First-principles data

PBEsol predicts that Rb2PdHg2Cl8 (space group C2/m) has a unit cell volume (Z = 2) of 717.3 Å³. r²SCAN gives C2HfW (space group P63/mmc) a unit cell volume of 89.44 Å³ and a number of atoms in the cell of 8. r2SCAN+rVV10 gives RbBeP (space group P21/m) a unit cell volume of 153.5 Å³, a number of atoms in the cell of 6 and a volume per atom of 25.58 Å³. PBEsol gives AlHf2Nb (space group Cmcm) a unit cell volume (Z = 4) of 300.7 Å³. r2SCAN+rVV10 predicts that BiNNi3 (space group P4/mmm) has a unit cell volume of 286.8 Å³ and a number of formula units Z of 4. PBEsol+D3(BJ) gives Al2As3Ga (space group P3m1) a unit cell volume (Z = 2) of 268.4 Å³. r2SCAN+rVV10 predicts that CdCeCsSe3 (space group Cmcm) has a unit cell volume of 788.6 Å³ and a number of formula units Z of 4. r²SCAN predicts that Ba4Fe2O11Y2 (space group Pmc21) has a unit cell volume (Z = 2) of 595.1 Å³. MACE-MPA-0 (machine-learned potential) gives B2CdCo (space group Amm2) a unit cell volume of 90.41 Å³ and a number of atoms in the cell of 8. PBEsol predicts that BeS2Se2Zn3 (space group R3m) has a unit cell volume (hexagonal axes) of 465.5 Å³ and a number of formula units Z of 3. r2SCAN0 predicts that Ca8F48Pt7Sn (space group R-3) has a unit cell volume (hexagonal axes) of 2893 Å³ and a number of atoms in the cell of 192. PET-MAD-S 1.6 (machine-learned potential) gives Rb2CdZnF6 (space group Fm-3m) a unit cell volume (40 atoms) of 614.4 Å³ and a volume per atom of 15.36 Å³. r²SCAN gives L12 AuCu3 (space group Pm-3m) a unit cell volume (4 atoms) of 52.09 Å³. PET-MAD-S 1.6 (machine-learned potential) gives GaGeInSe3 (space group Fmm2) a unit cell volume (24 atoms) of 553.5 Å³. PBEsol gives Ta4NbC4 (space group I4/m) a unit cell volume (18 atoms) of 215.3 Å³. HSE06 gives MgS (space group P42/mnm) a unit cell volume (Z = 4) of 189.0 Å³.